Computed values

Bi3SbS6 (space group Pc, no. 7); r²SCAN+rVV10; net magnetic moment: 0.00 μB/formula unit
FePdSb2Te2 (space group P2_1, no. 4); r2SCAN (remark: the magnetic order is undecided); net magnetic moment: 1.91 μB/formula unit
CuCrBr4 (space group P2/m); vdW-DF2 (remark: another spin order may be lower); net magnetic moment: 3.0 μB/formula unit
1T-vanadium diselenide (space group P-3m1, no. 164); HISS (remark: doubtful: the cells may be in different spin or electronic states, so their differences needn't come from the stated change); net magnetic moment: 1.30 μB/formula unit
hafnium ditelluride (space group P-3c1, no. 165); optB86b-vdW; net magnetic moment: 0.00 μB/formula unit
Cr2PtAu5 (space group I4/mmm, no. 139); PBEsol+SOC (remark: another spin order may be lower); net magnetic moment: 8.71 μB/formula unit
LiSrCa (space group I4mm, no. 107); r2SCAN; net magnetic moment: 0.00 μB/formula unit
RbKCl2 (space group Fm-3m); r2SCAN; net magnetic moment: 0.00 μB/formula unit
Tl2AgCuTe2 (space group P4/nmm, no. 129); r²SCAN+rVV10; net magnetic moment: 0.00 μB/formula unit
LiGdO2 (space group Pnma, no. 62); r2SCAN; net magnetic moment: 0.00 μB/formula unit
Ba3Sc2As2O5 (space group C2/m, no. 12); r2SCAN; net magnetic moment: 0.00 μB/formula unit
Cu3SiTe (space group P2_1, no. 4); r²SCAN+rVV10; net magnetic moment: 0.00 μB/formula unit
quaternary Heusler MnFeNiGa (space group F-43m); r2SCAN; net magnetic moment: 3.95 μB/formula unit
Cr5Ge3C (space group P63/mcm); r2SCAN; net magnetic moment: 8.97 μB/formula unit
Pd4Co5Ni (space group P-6m2, no. 187); MS-B86bl (remark: another spin order may be lower); net magnetic moment: 11.32 μB/formula unit
Ag3Sb (space group Fm-3m, no. 225); r2SCAN; net magnetic moment: 0.00 μB/formula unit
Fe7Ni (space group Im-3m, no. 229); PBEsol; net magnetic moment: 18.73 μB/formula unit
LiMg3BiTe2 (space group Pmn21); r²SCAN+rVV10; net magnetic moment: 0.00 μB/formula unit
Ta3NbNi12 (space group P4/mmm, no. 123); r2SCAN; net magnetic moment: 0.00 μB/formula unit
KAg23Ni7AuF48 (space group P-1, no. 2); r²SCAN+U (remark: the magnetic order is undecided); net magnetic moment: 7.00 μB/formula unit
Ca2MgSi2 (space group P4/mbm, no. 127); r2SCAN; net magnetic moment: 0.52 μB/formula unit
CrAsO4 (space group Cmmm); r²SCAN+U; net magnetic moment: 0.00 μB/formula unit
Sc2MnCo (space group I4/mmm, no. 139); PBE; net magnetic moment: 0.00 μB/formula unit
RhPBr2 (space group P3m1, no. 156); HSE06+D3; net magnetic moment: 0.00 μB/formula unit
Co4V2O9 (space group P-3c1); PBE+U; net magnetic moment: 0.00 μB/formula unit
CoF2 (space group P3221); r²SCAN+U; net magnetic moment: 0.00 μB/formula unit
Mg2In2Se5 (space group C2, no. 5); r2SCAN; net magnetic moment: 0.00 μB/formula unit
CeAgGe (space group P6_3mc, no. 186); GAM (remark: doubtful: it relaxed to a cell whose proportions differ from the given one's by over 8%; other calculations of this phase find no net moment); net magnetic moment: 1.21 μB/formula unit
Mg2Ir2Ge (space group C2/c, no. 15); r2SCAN; net magnetic moment: 0.00 μB/formula unit
MnVF7 (space group C2/m); r²SCAN+U (remark: the magnetic order is undecided); net magnetic moment: 3.00 μB/formula unit
wurtsalt ZnZrN2; r²SCANh; net magnetic moment: 0.00 μB/formula unit
Ir3PtCo2 (space group P3m1, no. 156); r2SCAN (remark: another spin order may be lower); net magnetic moment: 4.26 μB/formula unit